MoMnRuIr5 (Amm2) (double counting: fixed, bands: r2scan, kelvin: 600) was studied in r²SCAN+DMFT at 600 K with a fixed double counting, paramagnetic, where its energy gap from paramagnetic DMFT equals 0.0 eV, its local magnetic moment at long times in dynamical mean-field theory equals 1.49 Bohr magnetons and its instantaneous local moment from dynamical mean-field theory equals 2.54 Bohr magnetons.
V₃Ga₂N (P4₁32) was studied in r²SCAN+DMFT at 600 K with a fixed double counting, paramagnetic, where its energy gap from paramagnetic DMFT equals 0.0 eV and its effective mass enhancement from dynamical mean-field theory equals 1.29.
schreibersite (Fe₃P) (u: 6.6, double counting: fixed, bands: r2scan, kelvin: 300) was studied in r²SCAN+DMFT at 300 K with U = 6.6 eV and a fixed double counting, paramagnetic, where its energy gap from paramagnetic DMFT equals 0.0 eV, its max. long-lived local moment m_z (DMFT, PM phase) equals 1.04 Bohr magnetons and its highest DMFT-calculated instantaneous local moment along the quantization axis equals 2.09 Bohr magnetons.
cubic perovskite BaMoO₃ (j: 0.1, double counting: following, bands: pbesol, kelvin: 600) was studied in PBEsol+DMFT at 600 K with J = 0.1 eV, paramagnetic, where its energy gap from paramagnetic DMFT equals 0.0 eV, its effective mass enhancement from dynamical mean-field theory equals 1.31, its Sommerfeld constant per formula unit calculated within DMFT equals 7.1 mJ/(mol K²), its max. long-lived local moment m_z (DMFT, PM phase) equals 0.24 Bohr magnetons and its highest DMFT-calculated instantaneous local moment along the quantization axis equals 1.57 Bohr magnetons.
pyrite-type CoSe₂ (j: 0.64, double counting: fixed, bands: r2scan, kelvin: 600) was studied in r²SCAN+DMFT at 600 K with J = 0.64 eV and a fixed double counting, paramagnetic, where its energy gap from paramagnetic DMFT equals 0.0 eV, its max. long-lived local moment m_z (DMFT, PM phase) equals 0.62 Bohr magnetons and its highest DMFT-calculated instantaneous local moment along the quantization axis equals 1.41 Bohr magnetons. Experimentally, CoSe2 (pyrite, Pa-3) has a band gap of 0 eV (a metal, no gap).
CaCo2Ni3 (Cmmm) was studied in r²SCAN+DMFT at 600 K with a fixed double counting, paramagnetic, where its energy gap from paramagnetic DMFT equals 0.0 eV, its highest DMFT-calculated instantaneous local moment along the quantization axis equals 1.53 Bohr magnetons and its max. long-lived local moment m_z (DMFT, PM phase) equals 0.74 Bohr magnetons.
Mo₆Fe₅BeB₆ (Pmn2₁) (double counting: fixed, bands: r2scan, kelvin: 600) was studied in r²SCAN+DMFT at 600 K with a fixed double counting, paramagnetic, where its energy gap from paramagnetic DMFT equals 0.0 eV, its max. long-lived local moment m_z (DMFT, PM phase) equals 0.90 Bohr magnetons and its highest DMFT-calculated instantaneous local moment along the quantization axis equals 1.91 Bohr magnetons.
Within PBEsol+DMFT at 600 K with a fixed double counting, paramagnetic, YCr₂Si₂C (P4/mmm) (double counting: fixed, bands: pbesol, kelvin: 600) is found to have an energy gap from paramagnetic DMFT of 0.0 eV, an effective mass enhancement from dynamical mean-field theory of 1.59, a Sommerfeld constant per formula unit calculated within DMFT of 18.4 mJ/(mol K²), a max. long-lived local moment m_z (DMFT, PM phase) of 0.56 Bohr magnetons and a highest DMFT-calculated instantaneous local moment along the quantization axis of 1.96 Bohr magnetons.